- monoclinic Br2CuFV (space group #10): DFT (r2SCAN) unit-cell volume (5 atoms) 102.3 Å³
- hexagonal AlCMn2 (space group #194): DFT (r2SCAN) cell volume V (Z = 2) 90.40 Å³, volume per atom 11.30 Å³
- orthorhombic Ga2InN3 (space group #44): PBEsol+D3(BJ) unit-cell volume (Z = 2) 151.0 Å³, volume per atom 12.59 Å³
- rhombohedral AuCl3Li2 (space group #166): r2SCAN+rVV10 unit cell volume (hexagonal axes) 689.4 Å³, number of formula units Z 6
- hexagonal CSn (space group #186): DFT (r2SCAN) cell volume V (Z = 4) 128.5 Å³
- tetragonal F5K2Ni (space group #123): r2SCAN+U volume of the unit cell (Z = 1) 128.4 Å³
- Fe3Sn (space group Pm-3m): DFT (PBE) cell volume V 55.40 Å³, number of atoms in the cell 4
- rhombohedral AlAsTeZn (space group #160): PET-OMat-S (machine-learned potential) conventional cell volume (hexagonal axes, Z = 3) 315.8 Å³, volume per atom 26.32 Å³
- monoclinic Mg6SeTe5 (space group #8): DFT (PBEsol) cell volume (Z = 2) 769.5 Å³, volume per atom 32.06 Å³
- orthorhombic AuCo4Cu5Hf6 (space group #38): CHGNet 0.3.0 (machine-learned potential) unit cell volume 508.1 Å³, number of atoms in the cell 32
- trigonal C4SiTiW2 (space group #156): hybrid DFT (HSE06) volume of the conventional unit cell 96.82 Å³, number of formula units Z 1
- zinc-blende SZn (space group #216): DFT (r2SCAN) unit cell volume 156.6 Å³, number of formula units Z 4
- monoclinic MoO5W (space group #4): r2SCAN+rVV10 cell volume V 323.1 Å³, number of atoms in the cell 28
- trigonal I6NpTi (space group #162): r2SCAN+U+rVV10 unit cell volume 332.9 Å³, number of formula units Z 1
- orthorhombic AgCoV (space group #44): DFT (PBE) (remark: doubtful) volume of the conventional unit cell 83.68 Å³, number of atoms in the cell 6
- hexagonal AlLaSn (space group #187): HISS unit cell volume 79.15 Å³, number of formula units Z 1
- trigonal BiSnTl (space group #156): mBEEF volume of the unit cell (Z = 1) 88.38 Å³
- Au3Ag (space group P-6m2): PET-OMat-S (machine-learned potential) unit cell volume (4 atoms) 71.72 Å³
- rock-salt NSc: r2SCANh unit cell volume 90.72 Å³, number of atoms in the cell 8
- monoclinic Hf2S2Se4Zr (space group #8): r2SCAN+D3(BJ) unit-cell volume 440.0 Å³, number of atoms in the cell 18
- cubic CrH3K (space group #221): r2SCAN+rVV10 conventional cell volume (5 atoms) 57.95 Å³
- NbZr3O8 (space group R-3m): DFT (PBEsol) cell volume (hexagonal axes) 383.6 Å³, number of atoms in the cell 36
- Mn4CuGe3O (space group P6322): DFT (r2SCAN) unit cell volume (18 atoms) 248.6 Å³
- hexagonal Ag3Cu3Sn2 (space group #187): MACE-MPA-0 (machine-learned potential) unit-cell volume (Z = 1) 136.6 Å³
- cubic Ba2O6SnZr (space group #225): PET-OMAD-S (machine-learned potential) volume of the unit cell (40 atoms) 572.3 Å³
- monoclinic Br2ClInSr (space group #11): r2SCAN+SOC unit-cell volume 345.2 Å³, number of formula units Z 2, volume per atom 34.52 Å³
- PdIn (space group Pm-3m): SevenNet-l3i5 (machine-learned potential) volume of the unit cell (2 atoms) 36.23 Å³, volume per atom 18.12 Å³
- tetragonal CaLaSe2 (space group #123): DFT (LDA) cell volume 103.8 Å³, number of formula units Z 1
- hexagonal AlInSe3 (space group #194): PET-OMat-S (machine-learned potential) conventional cell volume (10 atoms) 250.1 Å³
- orthorhombic Cu2MnS4Si (space group #31): DFT (r2SCAN) cell volume (16 atoms) 294.4 Å³
- tetragonal Mg9Pb2Tl2 (space group #123): DFT (r2SCAN) cell volume V 326.3 Å³, number of formula units Z 1
- orthorhombic F6Fe2LiNa (space group #38): SevenNet-l3i5 (machine-learned potential) (remark: doubtful: it relaxed to a cell whose proportions differ from the given one's by over 8%) conventional cell volume 239.1 Å³, number of atoms in the cell 20